First-principles data

formula; space group; system; functional; remark; result
Fe3Pd5; P4/mmm; -1.6% uniaxial strain along [100]; PBEsol+DMFT; -; "max. long-lived d moment (PM state) 2.829 μ_B; max. instantaneous d moment 2.977 μ_B"
Ba4PbF10; I4/mmm, #139; -; DFT-r2SCAN; -; me* 0.86 m0
NaLiUS3; P21/m, #11; -; DFT-HSE06; -; calculated Eg 2.5 eV
TiTaRu2IrGeSi; Cc, #9; -; DFT-r2SCAN; -; "volumetric mass density 11.23 g/cc; atomization energy per atom 6.54 eV atom⁻¹"
Sr2OSe; Pmmn, #59; -; DFT-r2SCAN; -; net spin moment 0.0 μB/atom
glassy AlHfSiOxNy (Al:Hf:Si = 70:22:8, O:N = 66:34); -; -; r2SCAN+rVV10; a learned potential made the glass; "gravimetric density 4.999 g/cc; Young's modulus 171.140 GPa; average cation coordination number 4.649; mean nearest-neighbour bond distance 1.910 Å; per-atom formation energy -2.617 eV atom⁻¹"
R-3m CdCN2(01-12) on P4/nmm WO3(001); -; -; r2SCAN+rVV10; -; "work of separation per unit area 0.42 J/m2; shortest interatomic distance across the interface 2.34 Å; interface dipole potential -1.10 eV"
V2Fe3; I4/mmm, #139; -; DFT-r2SCAN; -; D(EF) 0.60 per eV per atom
La2MnAgAs2O2; P-4m2; neutral Mn vacancy, Mn-rich; DFT-r2SCAN; -; "formation energy of the unrelaxed defect 2.44 eV; ΔM_net -7 μ_B"
stannite-type Cu2ZnSiTe4; -; under uniaxial strain of +0.75% in the [110] direction; PET-OMAD-S (machine-learned potential); -; lowest optical phonon frequency at Γ (imaginary shown as negative) 51.36 1/cm
PtGa2I4Cl4; C2/m, #12; -; r2SCAN+rVV10; -; "principal component of the electric field gradient at the gallium site 7.64 ×10²¹ V/m²; EFG asymmetry parameter η at the Ga site 0.52; size of the Ga NMR quadrupolar coupling CQ 31.6 MHz; highest pure quadrupole resonance frequency of gallium 16.5 MHz; principal component of the electric field gradient at the iodine site -62.8 ×10²¹ V/m²; EFG asymmetry parameter η at the I site 0.41"
CaCu2S2; P-3m1, #164; -; DFT-PBEsol; -; average volume per atom 17 Å^3/atom
Sr2ZrIrO6; Fm-3m; -; DFT-r2SCAN; -; average volume per atom 13 Å^3/atom
Cs4Ag2SbP; Amm2, #38; -; r2SCAN+rVV10; -; "G-modulus 6.4 GPa; Young's modulus 17.4 GPa; Poisson's ratio 0.35; volumetric mass density 4.99 g/cc; bulk modulus 18.8 GPa; universal anisotropic index 4.4"
Cs6ZnCl8; R-3, #148; -; r2SCAN+rVV10; -; me* 0.57 m0
MgHg4S5; I-4m2, #119; carriers: holes, per-atom: 0.05; DFT-PBEsol; -; "SC transition temperature (hole-doped, 0.05 h⁺/atom) 0.0 K; critical temperature for superconductivity in anisotropic theory under p-type doping of 0.05 holes per atom 0.0 K; electron-phonon coupling strength at a hole concentration of 0.05 per atom 0.13; logarithmic average phonon frequency ω_log at 0.05 holes per atom 7.4 meV"
Co3O4 (cobalt(II,III) oxide); Fd-3m, #227; -; vdW-DF-cx; in its own antiferromagnetic order; net spin moment 0.0 μB/atom
TiSnPtS6; R3, #146; pressurized to 4 GPa; HSE06+D3(BJ); -; calculated Eg 0.7 eV
TlSbF6; R-3m; electrons; r2SCAN + SOC; -; "600 K Seebeck coefficient when doped to 1e+18 carriers per cubic centimeter -674 μV/K; 600 K Seebeck coefficient when doped to 1e+19 carriers per cubic centimeter -476 μV/K; 600 K Seebeck coefficient when doped to 1e+20 carriers per cubic centimeter -281 μV/K; 600 K Seebeck coefficient when doped to 1e+21 carriers per cubic centimeter -112 μV/K"
SrCa4O5; C2/m, #12; N atom occupying an O lattice site (N_O), 2c (0, 0, 0.5); r2SCAN with HSE06 band edges; -; "zero-phonon line energy E_ZPL for capture of an electron by the defect with charge 0 2.75 eV; relaxation energy for electron capture in charge state 0 0.89 eV; average phonon energy for electron capture in charge state 0 53 meV; S (Huang–Rhys, lower bound) for e⁻ capture at q = 0 16.8; classical ΔEb for nonradiative electron capture at charge 0 0.98 eV; luminescence band maximum for radiative capture of an electron by the defect with charge 0 1.87 eV"
AlCd; P-3m1, #164; (4+4) SL; DFT-PBEsol; -; average volume per atom 19 Å^3/atom
YNiSb; F-43m, #216; C atom occupying a Sb lattice site (C_Sb); r2SCAN with HSE06 band edges; -; "number of unpaired electrons in the +2 charge state 1; number of unpaired electrons in the -1 charge state 0.00"
monoclinic hafnium oxide; P21/c, #14; complex formed by a Ca atom occupying a Hf lattice site and a Zr atom occupying a Hf lattice site (Ca_Hf–Zr_Hf); DFT-HSE06; -; "metastable (−1/−2) CTL above the VBM 0.87 eV; metastable (−1/−2) CTL below the CBM 4.82 eV"
Mn2Rh3As; P-3m1, #164; at the lattice parameters of Mn2Rh3Sb; TM; -; net spin moment 1.7 μB/atom
sanmartinite (zinc tungstate); -; at T = 300 K; DFT-r2SCAN; -; "third- to second-order force ratio F3/F2 in percent at classical thermal displacements 14; % of heat-carrying phonon scattering from 4ph processes 8; percentage of κ_lat carried by phonon coherences 8"
Si2BP; I-42d, #122; hole carriers; r2SCAN + SOC; The undoped crystal's own electrons and holes change the coefficient by 10 μV/K or more up to 10¹⁸ per cm³ at 600 K and up to 10¹⁹ at 900 K, and the second set's often at heavier doping and lower temperature too. Those values hang on the gap, and on giving electrons and holes the same relaxation time. r2SCAN usually makes a gap too narrow. HSE06 gives these bands a gap of 0.93 eV; "900 K Seebeck coefficient when doped to 1e+18 carriers per cubic centimeter 68 μV/K; 900 K Seebeck coefficient when doped to 1e+19 carriers per cubic centimeter 358 μV/K; 900 K Seebeck coefficient when doped to 1e+20 carriers per cubic centimeter 278 μV/K; 900 K Seebeck coefficient when doped to 1e+21 carriers per cubic centimeter 117 μV/K"
Ca2Fe2N3; C2/m, #12; -; DFT-r2SCAN; -; "electron effective mass me* at 6° from c 1.3 m0; electron effective mass along [010] 1.7 m0; CB effective mass me* at 6° from the a* direction 4.2 m0"
Rb2AgInBr6; P21/c, #14; -; r2SCAN+rVV10; -; calculated Eg 1.4 eV
Rb2In2Sb2O; C2/m, #12; -; r2SCAN+rVV10 shifted to the HSE06 gap; -; "refractive index (589 nm, nearly ⊥ bc plane) 2.86; refractive index at 10° from [001] at a wavelength of 589 nm 3.46; b-axis refractive index at 589 nm 4.38"
Np2Zr2O5Se2; I4/mmm; -; DFT-HSE06; -; calculated smallest direct gap 1.56 eV
K4Co(PO4)2; C2/m, #12; -; r2SCAN+U; -; "convex hull distance ΔE_hull 5 meV per atom; volumetric mass density 3.14 g/cc"
C4H10N4O2; P-1; at 4 GPa; r2SCAN+rVV10; -; calculated smallest direct gap 5.351 eV